DFT results

We ran r²SCAN+U+rVV10 on Cs2FeCrBr6 [Cc, no. 9] and found that its unit cell volume (Z = 4) is 1240 Å³.
When MnIr4Ga3 [Pmmm, no. 47] is calculated with DFT-r2SCAN, the unit cell volume is 111.0 Å³ and the number of atoms in the cell is 8.